Compound & Symmetry & System & Theory & Remark & Dissociation barrier of adsorbed H$_2$O (r2SCAN) [eV] & r2SCAN TS energy for H$_2$O dissociation relative to the gas-phase molecule and clean surface [eV] & r2SCAN dissociative adsorption energy of H$_2$O (adjacent fragments) [eV] \\
\hline
tetragonal Al$_3$Ru$_4$B$_2$ & P4/mmm & (110) facet & DFT-r2SCAN & on (110), O next to Al, H to Ru & 0.40 & -0.3 & -1.49 \\